A neutral Ni vacancy (next to 3 Hf, 4 Si and 1 Ti) in HfTiNi2Si2 (space group R3m) (24-atom cell, from the pure elements) was studied in SevenNet-l3i5 (machine-learned potential), where its E_form equals 1.31 eV. AcScTeO₆ (space group P312, #149) (+2% uniaxial strain along [0001], other dimensions held) was studied in PBEsol+D3(BJ), where its lowest zone-centre optic mode frequency (negative when imaginary) equals 93.89 cm^-1. Within r2SCAN+rVV10 shifted to the HSE06 gap, C18H10F6 (space group P-1) is found to have an energy at which direct absorption first reaches 10 per micrometre of 1.99 eV and a theoretical maximum power conversion efficiency of a 0.5 μm thick solar cell from direct absorption of 23.6 %. ordered Hf₀.₇₅Ti₀.₂₅N (space group R3̄m, #166) was studied in DFT-r2SCAN, where its first-neighbor distance r(Ti–N) equals 2.19 Å and its first-neighbor distance r(Hf–N) equals 2.22 Å. Within DFT-r2SCAN, GaB₂As₂Sb (space group Imm2, #44) is found to have a maximum distance from B to its first-shell neighbors of 2.301 Å. CsAuSe₃ (space group C2/c, #15) was studied in DFT-r2SCAN, where its single-axis r.m.s. amplitude of vibration of Se at 0 K equals 5.1 pm, its single-axis r.m.s. amplitude of vibration of Se at 300 K equals 16.4 pm, its single-axis r.m.s. amplitude of vibration of Cs at 0 K equals 5.5 pm, its single-axis r.m.s. amplitude of vibration of Cs at 300 K equals 19.7 pm, its single-axis r.m.s. amplitude of vibration of Au at 0 K equals 4.2 pm and its single-axis r.m.s. amplitude of vibration of Au at 300 K equals 15.5 pm. Within r2SCAN with HSE06's shift, non-crystalline Ge-Se-S (37 at.% Se and 16 at.% S, balance Ge) (remark: a learned potential made the glass; this method failed a lab check: Tauc gap, between like materials) is found to have a calculated Tauc-plot optical bandgap of 1.022 eV. CoNb₃(PO₄)₆ (space group P1, #1) was studied in r2SCAN+U shifted to the HSE06 gap, where its n∞ equals 1.80, its ε∞ equals 3.24, its 589 nm refractive index equals 1.85, its optical birefringence (λ → ∞) equals 0.034, its 589 nm birefringence equals 0.044 and its Vd equals 19. K₂MnPo₂ (space group Ibam, #72) was studied in r2SCAN+rVV10, where its total magnetic moment per atom equals 0.00 Bohr magnetons per atom. Mg₈Pt₂In (space group C2/m, #12) was studied in DFT-r2SCAN, where its main component Vzz of the EFG tensor at In equals 3.66 ×10²¹ V/m², its (Vxx − Vyy)/Vzz at the In site equals 0.46, its abs(CQ) for In equals 68.2 MHz and its highest NQR transition frequency for In equals 11.2 MHz. Y₆AlGaN₂ (space group Fm3̄m, #225) (+2.25% shear strain between [110] and [001]) was studied in DFT-r2SCAN, where its lowest zone-centre optic mode frequency (negative when imaginary) equals 45.22 cm^-1. C₄H₆S₄ (space group P2₁/c, #14) was studied in r2SCAN+rVV10 shifted to the HSE06 gap, where its calculated excess of the optical onset over the energy gap equals 0.16 eV, its energy at which direct absorption first reaches 10 per micrometre equals 2.21 eV, its optical absorption coefficient for vertical transitions at a wavelength of 589 nm equals 4.1 per μm and its theoretical maximum power conversion efficiency of a 0.5 μm thick solar cell from direct absorption equals 20.8 %.